{"formula": "TiCrB4", "sg": "P6/mmm", "xc": "r2SCAN", "net moment per formula unit [μB]": 2.00}
{"formula": "FeGe2SeTe2", "sg": "Immm", "xc": "PBEsol", "remark": "not the ground state", "total magnetic moment [μB per formula unit]": 3.52}
{"formula": "Cu2Al2Te3Se", "sg": "C2", "xc": "HSE06+D3", "net moment per formula unit [μB]": 0.00}
{"formula": "BaRu3O12", "sg": "R3c", "xc": "r2SCAN", "net moment [μB/formula unit]": 2.00}
{"formula": "Rh2TiSb", "sg": "I4/mmm", "xc": "r2SCAN", "net moment [μB per formula unit]": 0.00}
{"formula": "Laves phase CsBi2", "sg": "Fd-3m", "xc": "r2SCAN+rVV10", "magnetic moment [μB/formula unit]": 0.00}
{"formula": "PtP4F12", "sg": "I-43m", "xc": "r2SCAN+D4", "net magnetic moment [μB/formula unit]": 0.00}
{"formula": "Co2MnS6", "sg": "Pnnm", "xc": "PBE", "magnetic moment [μB/formula unit]": 0.97}
{"formula": "LiLa2TcO6", "sg": "P2_1/c", "xc": "r2SCAN", "magnetic moment per formula unit [μB]": 2.0}
{"formula": "Zr5N6", "sg": "Cmcm", "xc": "r2SCAN", "net moment [μB/formula unit]": 0.00}
{"formula": "Ti2FeN", "sg": "R-3m", "xc": "N12", "remark": "other calculations of this phase find no net moment", "total spin moment per formula unit [μB]": 0.59}
{"formula": "Y2RhGeSi", "sg": "C2/m", "xc": "r2SCAN", "total magnetic moment [μB/formula unit]": 0.5}
{"formula": "Fe5Ge", "sg": "P-3m1", "xc": "r2SCAN", "magnetic moment [μB per formula unit]": 12.93}
{"formula": "Mo3Co4Sn2", "sg": "P-3m1", "xc": "r2SCAN+rVV10", "remark": "another spin order may be lower", "total magnetic moment [μB per formula unit]": 7.28}
{"formula": "HfTaIr4B4", "sg": "P1", "xc": "r2SCAN", "total spin moment per formula unit [μB]": 0.00}
{"formula": "NiAs-type aluminum arsenide", "xc": "r2SCAN+rVV10", "magnetic moment [μB/formula unit]": 0.00}
{"formula": "ThNiCu2", "sg": "R-3m", "xc": "r2SCAN", "magnetic moment per formula unit [μB]": 0.00}
{"formula": "CuNb2Te4", "sg": "Pm", "xc": "r2SCAN+rVV10", "total magnetic moment per formula unit [μB]": 0.00}
{"formula": "YMn2Si2", "sg": "I4/mmm", "xc": "TM", "remark": "other calculations of this phase find no net moment", "net moment [μB per formula unit]": 3.60}
{"formula": "Ca4PtGa3", "sg": "Amm2", "xc": "r2SCAN", "magnetic moment [μB/formula unit]": 0.00}
{"formula": "titanium phosphide (TiP)", "sg": "P6_3/mmc", "xc": "r2SCAN", "total spin moment [μB/formula unit]": 0.00}
{"formula": "LuBO3", "sg": "P-62c", "xc": "r2SCAN", "total magnetic moment [μB/formula unit]": 0.00}
{"formula": "Ta4NbMo3", "sg": "Pmmm", "xc": "r2SCAN", "total spin moment [μB/formula unit]": 0.00}
{"formula": "Ni5SbP", "sg": "P4/mmm", "xc": "r2SCAN", "net moment [μB/formula unit]": 0.35}